First-principles data

formula  space group  system  functional  result  measured
B2 nitinol  -  -  HSE  elastic stiffness c33 222 GPa; elastic stiffness c44 114 GPa; elastic stiffness c66 114 GPa  C44 = 40 GPa (B2)
monoclinic Na₂Mn₃PuS₆  C2/m  -  r²SCAN shifted to the HSE06 gap  calculated optical absorption onset relative to Eg 0.07 eV; direct absorption edge (α = 10 μm⁻¹) 1.48 eV; direct optical absorption coefficient α at λ = 589 nm 36 per μm; η_max of an ideal 0.5 μm thick solar cell (direct transitions only) 30.9 %  -
orthorhombic RbNd₂CuS₄  Cmcm  -  r²SCAN shifted to the HSE06 gap  refractive index in the long-wavelength limit 2.37; optical permittivity ε_opt 5.64; refractive index at 589 nm 2.54; birefringence Δn at long wavelengths 0.146; birefringence Δn at 589 nm 0.216; direct absorption edge (α = 1 μm⁻¹) 3.02 eV  -
tetragonal PrOsPO  P4/nmm  189Os Mössbauer spectrum  r²SCAN  Os isomer shift relative to a ¹⁸⁹Ir source 0.53 mm/s  -